First-principles data

Calculations on a Ge-on-Te antisite defect in GeO₆SrTe in P312 (in the growth limit that most favours this defect) with r2SCAN with HSE06 band edges (remark: further charges may be stable) yield a formation energy with Fermi level at valence band top (charge -1) of 5.24 eV and a formation energy with Fermi level at valence band top (charge -2) of 8.17 eV.
With r2SCAN with HSE06 band edges, we obtain for substitutional F on the O site in strontium tungsten oxide in P4/nbm (in the growth limit that most favours this defect) (remark: further charges may be stable) a formation energy with Fermi level at valence band top (charge +1) of -2.42 eV and a formation energy with Fermi level at valence band top (charge 0) of 1.75 eV.
With r2SCAN+rVV10 with HSE06 band edges, we obtain for interstitial Ru in monoclinic As2Se3 in P21/c (in the growth that favours it most) a formation energy with Fermi level at valence band top (charge +4) of 1.41 eV, a formation energy with Fermi level at valence band top (charge +3) of 1.06 eV, a formation energy with Fermi level at valence band top (charge +2) of 0.68 eV, a formation energy with Fermi level at valence band top (charge +1) of 1.54 eV, a formation energy with Fermi level at valence band top (charge -1) of 3.73 eV and a formation energy with Fermi level at valence band top (charge -2) of 5.03 eV.
With r2SCAN with HSE06 band edges, we obtain for a Te-on-F antisite defect in F₂Sr₂Te in I4/mmm (in the growth limit that most favours this defect) a formation energy with Fermi level at valence band top (charge +1) of 3.80 eV, a formation energy with Fermi level at valence band top (charge 0) of 3.94 eV and a formation energy with Fermi level at valence band top (charge -1) of 5.01 eV.
Calculations on N vacancy in C5H5AgClN3O3 in P21212 (site 4c at 0.07 0.65 0.17, in equilibrium with the phases into which the crystal would decompose) with r2SCAN+rVV10 with HSE06 band edges yield a formation energy with Fermi level at valence band top (charge +1) of 1.06 eV, a formation energy with Fermi level at valence band top (charge 0) of 1.88 eV and a formation energy with Fermi level at valence band top (charge -1) of 4.49 eV.
With r2SCAN with HSE06 band edges, we obtain for interstitial Hf in BaHfF6 in Cmme (in the growth that favours it most) (remark: further charges may be stable) a formation energy with Fermi level at valence band top (charge +4) of -21.75 eV, a formation energy with Fermi level at valence band top (charge +3) of -16.13 eV, a formation energy with Fermi level at valence band top (charge +2) of -9.53 eV and a formation energy with Fermi level at valence band top (charge +1) of -2.41 eV.
Calculations on substitutional Dy on the Hg site in wurtz-stannite Cu₂HgS₄Si (in the growth limit that most favours this defect) with r2SCAN with HSE06 band edges (remark: further charges may be stable) yield a formation energy with Fermi level at valence band top (charge +1) of 0.41 eV and a formation energy with Fermi level at valence band top (charge -1) of 3.47 eV.
With r2SCAN+rVV10 with HSE06 band edges, we obtain for a K-on-Tb antisite defect in KTbS₂ (potassium terbium sulfide) in R3̄m (in the growth limit that most favours this defect) (remark: further charges may be stable) a formation energy with Fermi level at valence band top (charge -1) of 2.96 eV and a formation energy with Fermi level at valence band top (charge -2) of 3.95 eV.
Calculations on O vacancy in LiGeBO4 in I-4 (in the growth that favours it most) with r2SCAN with HSE06 band edges (remark: further charges may be stable) yield a formation energy with Fermi level at valence band top (charge +2) of -3.78 eV, a formation energy with Fermi level at valence band top (charge +1) of -1.20 eV and a formation energy with Fermi level at valence band top (charge 0) of 1.65 eV.
Calculations on interstitial H in PbUO4 in Pbcm (in the growth that favours it most) with r2SCAN with HSE06 band edges yield a formation energy with Fermi level at valence band top (charge +1) of -1.37 eV and a formation energy with Fermi level at valence band top (charge 0) of 0.38 eV.
With r2SCAN with HSE06 band edges, we obtain for a vacancy on the K sublattice in KNa₂O₉P₃ in P1̄ (in the growth limit that most favours this defect) (remark: further charges may be stable) a formation energy with Fermi level at valence band top (charge 0) of 1.08 eV and a formation energy with Fermi level at valence band top (charge -1) of 3.00 eV.
With r2SCAN with HSE06 band edges, we obtain for the Zn self-interstitial in CdZn₄O₅ (cadmium zinc oxide) in I4̄m2 (in the growth limit that most favours this defect) (remark: further charges may be stable) a formation energy with Fermi level at valence band top (charge 0) of 2.20 eV.
Calculations on substitutional Br on the Se site in YCuSe₂ (yttrium copper selenide) in C2/m (most favourable growth environment for this defect, position 4i, (x, y, z) = (0.38, 0, 0.71)) with r2SCAN with HSE06 band edges yield a formation energy with Fermi level at valence band top (charge +1) of 0.10 eV and a formation energy with Fermi level at valence band top (charge 0) of 2.01 eV.
With r2SCAN with HSE06 band edges, we obtain for the Al self-interstitial in YAl₇N₈ (yttrium aluminum nitride) in Cm (in the growth limit that most favours this defect) a formation energy with Fermi level at valence band top (charge +3) of -3.53 eV.
With r2SCAN with HSE06 band edges, we obtain for substitutional Ge on the As site in trisodium trithioarsenite in P2₁3 (in the growth limit that most favours this defect) a formation energy with Fermi level at valence band top (charge +1) of -0.03 eV, a formation energy with Fermi level at valence band top (charge 0) of 1.04 eV and a formation energy with Fermi level at valence band top (charge -1) of 2.62 eV.
Calculations on a Sb-on-Al antisite defect in Cs₃Al₂Sb₃ (cesium aluminum antimonide) in P2₁/m (in the growth limit that most favours this defect) with r2SCAN+rVV10 with HSE06 band edges yield a formation energy with Fermi level at valence band top (charge +1) of 0.74 eV, a formation energy with Fermi level at valence band top (charge 0) of 0.90 eV, a formation energy with Fermi level at valence band top (charge -1) of 2.04 eV and a formation energy with Fermi level at valence band top (charge -2) of 3.30 eV.
With r2SCAN with HSE06 band edges, we obtain for a vacancy on the Ca sublattice in takedaite (tricalcium borate) (in the growth limit that most favours this defect) (remark: further charges may be stable) a formation energy with Fermi level at valence band top (charge +2) of 3.27 eV, a formation energy with Fermi level at valence band top (charge 0) of 4.52 eV, a formation energy with Fermi level at valence band top (charge -1) of 4.68 eV and a formation energy with Fermi level at valence band top (charge -2) of 6.61 eV.
With r2SCAN with HSE06 band edges, we obtain for the Be self-interstitial in zinc-blende beryllium telluride (in the growth limit that most favours this defect) a formation energy with Fermi level at valence band top (charge +2) of 1.12 eV, a formation energy with Fermi level at valence band top (charge +1) of 2.29 eV, a formation energy with Fermi level at valence band top (charge 0) of 4.08 eV, a formation energy with Fermi level at valence band top (charge -1) of 6.88 eV and a formation energy with Fermi level at valence band top (charge -2) of 7.98 eV.
With r2SCAN with HSE06 band edges, we obtain for substitutional Mn on the Zr site in Pb₃ZrTi₂O₉ (lead zirconium titanium oxide) in Pmm2 (in the growth limit that most favours this defect) (remark: further charges may be stable) a formation energy with Fermi level at valence band top (charge +1) of 0.03 eV, a formation energy with Fermi level at valence band top (charge 0) of 0.28 eV, a formation energy with Fermi level at valence band top (charge -1) of 1.96 eV and a formation energy with Fermi level at valence band top (charge -2) of 4.23 eV.
Calculations on substitutional Be on the B site in Al₄B₆O₁₅ in R3 (9b site (0.18, 0.04, 0.31), under growth conditions most favorable to the defect) with r2SCAN with HSE06 band edges (remark: further charges may be stable) yield a formation energy with Fermi level at valence band top (charge 0) of 1.80 eV and a formation energy with Fermi level at valence band top (charge -1) of 4.27 eV.
With r2SCAN with HSE06 band edges, we obtain for In on Cd's site in MgCd7O8 in P3m1 (site 1b at 1/3 2/3 0.49, in the growth that favours it most) (remark: Its formation energy is below zero at every Fermi level, so either the crystal takes up this defect in bulk, or a competing phase that would limit it isn't listed) a formation energy with Fermi level at valence band top (charge +1) of -2.33 eV and a formation energy with Fermi level at valence band top (charge 0) of -0.89 eV.
With r2SCAN with HSE06 band edges, we obtain for substitutional C on the N site in LaCuHf₂N₄ (lanthanum copper hafnium nitride) in Cmcm (4a site (0, 0, 0), in equilibrium with the host's decomposition products) (remark: further charges may be stable) a formation energy with Fermi level at valence band top (charge -1) of 4.62 eV.
With r2SCAN+rVV10 with HSE06 band edges, we obtain for an interstitial H atom in LiMg₂InSe₄ (lithium magnesium indium selenide) in Pmn2₁ (in the growth limit that most favours this defect) a formation energy with Fermi level at valence band top (charge +1) of -0.04 eV and a formation energy with Fermi level at valence band top (charge -1) of 3.96 eV.
With r2SCAN with HSE06 band edges, we obtain for interstitial Mg in Mg3Al14O24 in Cm (in the growth that favours it most) a formation energy with Fermi level at valence band top (charge +2) of -8.71 eV.